Computed values

1. Hf2SeS2 (space group P3m1, trigonal): vdW-DF-cx ρ 8.01 g/cc, signed distance to the hull of all other phases (positive above) 105 meV per atom, density of states at the Fermi level 0.29 per eV per atom
2. KAgPuTe3 (space group Cmcm, orthorhombic): r2SCAN+rVV10 magnetic moment 0.00 Bohr magnetons per atom
3. Y8CuZn2 (space group C2/m, monoclinic): r2SCAN principal component of the electric field gradient at the copper site -0.69 ×10²¹ V/m², copper electric field gradient (EFG) asymmetry parameter 0.58, Cu quadrupolar coupling constant CQ (absolute value) 3.66 MHz, highest nuclear quadrupole resonance frequency of copper 1.93 MHz, principal component of the electric field gradient at the zinc site -4.22 ×10²¹ V/m², zinc electric field gradient (EFG) asymmetry parameter 0.54
4. Hf5SnGe2 (space group I4/mcm, tetragonal): r2SCAN worst-axis resistivity scaling figure of merit ρ0 × λ 25.7 ×10⁻¹⁶ Ω m²
5. RbK2PrV2O8 (space group P-3m1): r2SCAN (remark: 4f levels left out) E above hull 23 meV per atom, ρ 3.58 g/cc
6. cubic Rb2SnCl6(110) on a cubic SrTiO3(110) substrate: r2SCAN+rVV10 W_sep 0.289 J/m^2, shortest interatomic distance across the interface 2.69 Å, dipole potential step across the interface -0.232 eV
7. ScTi2AlC (space group P4/mmm, tetragonal): r2SCAN cell volume per atom 15.6 Å3/atom
8. VRuCoSi3 (space group R3m), Pd substituting for Ru, 1 in 4: r2SCAN substitution energy E_sub 0.20 eV